Computed values

r2SCAN (on a learned potential's structures, which DFT didn't relax again where its forces were small, with any size correction from that potential's own relaxations) predicts that ilmenite-type MgSnO3 [R-3] (ion: Cu, by: interstitial, directions: 1) has a copper interstitial migration energy along the most favorable pathway of 1.13 eV.

r2SCAN predicts that cubic MgTiNiCu [#216] has an unscreened free-electron (Drude) plasma energy of 4.51 eV, a lowest bulk plasmon energy of 5.47 eV, a fraction of incident sunlight absorbed by an opaque specimen of 42 %, a luminous transmittance T$_{lum}$ for a 10 nm thin film of 24 % and an average imaginary part of the interband relative permittivity (800–2500 nm) of 30.